YSe (space group Pm-3m) by MS0 → unit cell volume (2 atoms) 44.67 Å³, volume per atom 22.34 Å³
ZrAu2 (space group I4/mmm) by PET-OMATPES (a learned potential that was trained on r2SCAN), at its own relaxed structure and not DFT's → unit cell volume 112.6 Å³, number of atoms in the cell 6
PtTa2S4Se2 (space group C2/m) by r2SCAN+D3(BJ) → volume of the unit cell (Z = 2) 363.9 Å³
TlScF6 (space group R-3) by PBEsol → conventional cell volume (hexagonal axes) 392.5 Å³, number of formula units Z 3, volume per atom 16.35 Å³
VPd3 (space group Pm-3m) by r2SCAN → unit cell volume (Z = 1) 58.17 Å³
Tl3ThBr7 (space group Cm) by r2SCAN+rVV10 → volume of the conventional unit cell (Z = 2) 786.1 Å³, volume per atom 35.73 Å³
PdSnGe (space group Cmce) by r2SCAN → unit-cell volume 471.6 Å³, number of atoms in the cell 24
ScHf3Zr2 (space group P6mm) by r2SCAN → cell volume V (6 atoms) 134.5 Å³, volume per atom 22.41 Å³